Simulation summary

Within r²SCAN, rock-salt zirconium(IV) carbide (space group Fm-3m) is found to have a near-Fermi-level density of states (DOS, window half-width ≈ 0.2 eV) of 0.134 states/eV per atom, a ħω_p (directional average) of 3.220 eV and a mean ρ_0 × λ over crystal directions of 32.35 10⁻¹⁶ Ω m². NiCuAl (space group P3m1) was studied in GGA-PBE, where its near-Fermi-level density of states (DOS, window half-width ≈ 0.2 eV) equals 0.555 states/eV per atom, its average band velocity magnitude at E_F equals 4.766 10⁵ m/s, its ħω_p (directional average) equals 5.776 eV, its intraband plasma energy for polarisation parallel to the basal plane equals 5.253 eV, its Drude plasma energy ħω_p along the c axis equals 6.700 eV and its mean ρ_0 × λ over crystal directions equals 9.007 10⁻¹⁶ Ω m². Within PW91, Ag (space group Fm-3m) (-2% biaxial strain in the (001) plane) is found to have a near-Fermi-level density of states (DOS, window half-width ≈ 0.2 eV) of 0.260 states/eV per atom, an average band velocity magnitude at E_F of 14.29 10⁵ m/s, a ħω_p (directional average) of 9.294 eV, an intraband plasma energy for polarisation parallel to the basal plane of 9.290 eV, a Drude plasma energy ħω_p along the c axis of 9.304 eV and a mean ρ_0 × λ over crystal directions of 8.308 10⁻¹⁶ Ω m². In the lab, unstrained Ag (Fm-3m) shows a plasma energy of 9.12 eV (Drude model), a plasma energy of 9.2 eV (Drude fit with constant interband permittivity) and a plasma energy of 9.17 eV (Drude fit to measured dielectric function). Within GGA-PBEsol, D022 Ni3Nb is found to have a near-Fermi-level density of states (DOS, window half-width ≈ 0.2 eV) of 0.413 states/eV per atom, an average band velocity magnitude at E_F of 4.066 10⁵ m/s, a polycrystalline shear modulus in the Voigt-Reuss-Hill approximation of 98.90 GPa, a Hill-averaged Young's modulus of 260.0 GPa, an elastic stiffness coefficient c11 of 320.9 GPa and an elastic stiffness coefficient c12 of 203.1 GPa.